Computed values

trigonal Al$_{2}$Fe$_{7}$ (P$\bar{3}$m1); DFT (r2SCAN); Drude plasma frequency: 5.32 eV; RMS Fermi velocity: 4.81 ×10⁵ m/s; resistivity–mean free path product (ρλ): 11.5 ×10⁻¹⁶ Ω m²; min. plasma freq.: 4.60 eV; largest principal value of ω$_{p}$: 5.64 eV; ρλ along the most favorable axis: 10.3 ×10⁻¹⁶ Ω m²
orthorhombic Pt$_{10}$LaSr (Pmmm); DFT (r2SCAN); Drude plasma frequency: 4.77 eV; RMS Fermi velocity: 4.95 ×10⁵ m/s; resistivity–mean free path product (ρλ): 11.5 ×10⁻¹⁶ Ω m²; min. plasma freq.: 4.18 eV; largest principal value of ω$_{p}$: 5.76 eV; ρλ along the most favorable axis: 7.86 ×10⁻¹⁶ Ω m²
tetragonal Ga$_{2}$Ni$_{9}$V (P4/mmm); DFT (r2SCAN); Drude plasma frequency: 2.37 eV; RMS Fermi velocity: 2.07 ×10⁵ m/s; resistivity–mean free path product (ρλ): 23.2 ×10⁻¹⁶ Ω m²; min. plasma freq.: 2.12 eV; largest principal value of ω$_{p}$: 2.49 eV; ρλ along the most favorable axis: 21.1 ×10⁻¹⁶ Ω m²
monoclinic HgCu$_{2}$NaCl$_{6}$ (C2/c); r2SCAN+U+rVV10; Drude plasma frequency: 0.53 eV; RMS Fermi velocity: 1.09 ×10⁵ m/s; resistivity–mean free path product (ρλ): 210 ×10⁻¹⁶ Ω m²; min. plasma freq.: 0.14 eV; largest principal value of ω$_{p}$: 0.88 eV; ρλ along the most favorable axis: 78.7 ×10⁻¹⁶ Ω m²
orthorhombic Rh$_{2}$LaSi (Cmcm); DFT (r2SCAN); Drude plasma frequency: 3.21 eV; RMS Fermi velocity: 4.33 ×10⁵ m/s; resistivity–mean free path product (ρλ): 21.5 ×10⁻¹⁶ Ω m²; min. plasma freq.: 2.45 eV; largest principal value of ω$_{p}$: 3.75 eV; ρλ along the most favorable axis: 16.2 ×10⁻¹⁶ Ω m²
tetragonal Ir$_{2}$LaGe$_{2}$ (I4/mmm); DFT (r2SCAN); Drude plasma frequency: 4.08 eV; RMS Fermi velocity: 6.30 ×10⁵ m/s; resistivity–mean free path product (ρλ): 19.1 ×10⁻¹⁶ Ω m²; min. plasma freq.: 3.10 eV; largest principal value of ω$_{p}$: 5.53 eV; ρλ along the most favorable axis: 10.9 ×10⁻¹⁶ Ω m²
orthorhombic Zr$_{2}$Hf (Pnma); DFT (r2SCAN); Drude plasma frequency: 3.75 eV; RMS Fermi velocity: 4.24 ×10⁵ m/s; resistivity–mean free path product (ρλ): 15.7 ×10⁻¹⁶ Ω m²; min. plasma freq.: 3.43 eV; largest principal value of ω$_{p}$: 4.08 eV; ρλ along the most favorable axis: 12.0 ×10⁻¹⁶ Ω m²
monoclinic Sn$_{6}$Au$_{5}$ (C2/m); DFT (r2SCAN); Drude plasma frequency: 4.70 eV; RMS Fermi velocity: 7.06 ×10⁵ m/s; resistivity–mean free path product (ρλ): 17.2 ×10⁻¹⁶ Ω m²; min. plasma freq.: 4.35 eV; largest principal value of ω$_{p}$: 5.33 eV; ρλ along the most favorable axis: 14.1 ×10⁻¹⁶ Ω m²
cubic Al$_{2}$NiHf$_{3}$N (Fd$\bar{3}$m); DFT (r2SCAN); Drude plasma frequency: 1.63 eV; RMS Fermi velocity: 2.75 ×10⁵ m/s; resistivity–mean free path product (ρλ): 53.3 ×10⁻¹⁶ Ω m²
CaLa2CoSn (P4/mmm); DFT (r2SCAN); Drude plasma frequency: 3.13 eV; RMS Fermi velocity: 4.58 ×10⁵ m/s; resistivity–mean free path product (ρλ): 24.4 ×10⁻¹⁶ Ω m²; min. plasma freq.: 1.86 eV; largest principal value of ω$_{p}$: 3.60 eV; ρλ along the most favorable axis: 18.7 ×10⁻¹⁶ Ω m²
monoclinic MoTi$_{2}$S$_{4}$ (C2/m); DFT (r2SCAN); Drude plasma frequency: 0.99 eV; RMS Fermi velocity: 1.48 ×10⁵ m/s; resistivity–mean free path product (ρλ): 80.4 ×10⁻¹⁶ Ω m²; min. plasma freq.: 0.58 eV; largest principal value of ω$_{p}$: 1.21 eV; ρλ along the most favorable axis: 56.8 ×10⁻¹⁶ Ω m²
rhombohedral V$_{2}$CS$_{2}$ (R$\bar{3}$m); r2SCAN+rVV10; Drude plasma frequency: 3.22 eV; RMS Fermi velocity: 4.20 ×10⁵ m/s; resistivity–mean free path product (ρλ): 20.4 ×10⁻¹⁶ Ω m²; min. plasma freq.: 1.32 eV; largest principal value of ω$_{p}$: 3.83 eV; ρλ along the most favorable axis: 14.4 ×10⁻¹⁶ Ω m²
monoclinic Zn$_{3}$AgCa$_{2}$ (Cm); DFT (r2SCAN); Drude plasma frequency: 4.19 eV; RMS Fermi velocity: 5.04 ×10⁵ m/s; resistivity–mean free path product (ρλ): 15.7 ×10⁻¹⁶ Ω m²; min. plasma freq.: 3.70 eV; largest principal value of ω$_{p}$: 4.83 eV; ρλ along the most favorable axis: 13.5 ×10⁻¹⁶ Ω m²
orthorhombic Ga$_{2}$Au$_{2}$AgMgY$_{3}$ (Amm2); DFT (r2SCAN); Drude plasma frequency: 3.78 eV; RMS Fermi velocity: 4.86 ×10⁵ m/s; resistivity–mean free path product (ρλ): 18.1 ×10⁻¹⁶ Ω m²; min. plasma freq.: 2.52 eV; largest principal value of ω$_{p}$: 5.37 eV; ρλ along the most favorable axis: 9.06 ×10⁻¹⁶ Ω m²
hexagonal zirconium(III) iodide (P6$_{3}$/mcm); r2SCAN+rVV10; Drude plasma frequency: 2.13 eV; RMS Fermi velocity: 4.50 ×10⁵ m/s; resistivity–mean free path product (ρλ): 66.2 ×10⁻¹⁶ Ω m²; min. plasma freq.: 0.72 eV; largest principal value of ω$_{p}$: 3.54 eV; ρλ along the most favorable axis: 30.1 ×10⁻¹⁶ Ω m²
LiRh2Be2 (P4/mbm); DFT (r2SCAN); Drude plasma frequency: 4.55 eV; RMS Fermi velocity: 5.40 ×10⁵ m/s; resistivity–mean free path product (ρλ): 13.5 ×10⁻¹⁶ Ω m²; min. plasma freq.: 4.36 eV; largest principal value of ω$_{p}$: 4.92 eV; ρλ along the most favorable axis: 11.1 ×10⁻¹⁶ Ω m²
monoclinic AuPt$_{2}$Sr$_{8}$ (C2/m); DFT (r2SCAN); Drude plasma frequency: 2.06 eV; RMS Fermi velocity: 3.17 ×10⁵ m/s; resistivity–mean free path product (ρλ): 40.7 ×10⁻¹⁶ Ω m²; min. plasma freq.: 1.98 eV; largest principal value of ω$_{p}$: 2.20 eV; ρλ along the most favorable axis: 40.1 ×10⁻¹⁶ Ω m²
tetragonal PtPd$_{2}$SrAs (P4/nmm); DFT (r2SCAN); Drude plasma frequency: 3.53 eV; RMS Fermi velocity: 4.42 ×10⁵ m/s; resistivity–mean free path product (ρλ): 18.7 ×10⁻¹⁶ Ω m²; min. plasma freq.: 3.13 eV; largest principal value of ω$_{p}$: 4.23 eV; ρλ along the most favorable axis: 12.5 ×10⁻¹⁶ Ω m²
hexagonal Cu$_{3}$MgCa$_{2}$ (P6$_{3}$/mmc); DFT (r2SCAN); Drude plasma frequency: 4.85 eV; RMS Fermi velocity: 5.47 ×10⁵ m/s; resistivity–mean free path product (ρλ): 12.9 ×10⁻¹⁶ Ω m²; min. plasma freq.: 4.84 eV; largest principal value of ω$_{p}$: 4.85 eV; ρλ along the most favorable axis: 12.8 ×10⁻¹⁶ Ω m²
hexagonal AuNb$_{4}$GeC$_{2}$ (P$\bar{6}$m2); DFT (r2SCAN); Drude plasma frequency: 3.66 eV; RMS Fermi velocity: 3.37 ×10⁵ m/s; resistivity–mean free path product (ρλ): 14.2 ×10⁻¹⁶ Ω m²; min. plasma freq.: 2.89 eV; largest principal value of ω$_{p}$: 3.99 eV; ρλ along the most favorable axis: 12.3 ×10⁻¹⁶ Ω m²
monoclinic MnWY$_{2}$Si$_{2}$C (Cm); DFT (r2SCAN); Drude plasma frequency: 1.79 eV; RMS Fermi velocity: 2.17 ×10⁵ m/s; resistivity–mean free path product (ρλ): 35.8 ×10⁻¹⁶ Ω m²; min. plasma freq.: 1.21 eV; largest principal value of ω$_{p}$: 2.45 eV; ρλ along the most favorable axis: 19.8 ×10⁻¹⁶ Ω m²
SrPd3Ag2 (P6/mmm); DFT (r2SCAN); Drude plasma frequency: 4.24 eV; RMS Fermi velocity: 6.37 ×10⁵ m/s; resistivity–mean free path product (ρλ): 18.4 ×10⁻¹⁶ Ω m²; min. plasma freq.: 4.02 eV; largest principal value of ω$_{p}$: 4.66 eV; ρλ along the most favorable axis: 17.8 ×10⁻¹⁶ Ω m²
tetragonal PdIrSrSi$_{2}$ (I$\bar{4}$m2); DFT (r2SCAN); Drude plasma frequency: 4.54 eV; RMS Fermi velocity: 5.00 ×10⁵ m/s; resistivity–mean free path product (ρλ): 12.9 ×10⁻¹⁶ Ω m²; min. plasma freq.: 4.08 eV; largest principal value of ω$_{p}$: 4.75 eV; ρλ along the most favorable axis: 11.2 ×10⁻¹⁶ Ω m²
Zr4CBi2N (P-3m1); DFT (r2SCAN); Drude plasma frequency: 4.60 eV; RMS Fermi velocity: 5.78 ×10⁵ m/s; resistivity–mean free path product (ρλ): 14.4 ×10⁻¹⁶ Ω m²; min. plasma freq.: 3.28 eV; largest principal value of ω$_{p}$: 5.13 eV; ρλ along the most favorable axis: 11.6 ×10⁻¹⁶ Ω m²